{"compound": "LaPt12", "space_group": "I4/mmm, no. 139", "method": "r2SCAN", "volume of the unit cell [Å³]": 441.2, "number of atoms in the cell": 26}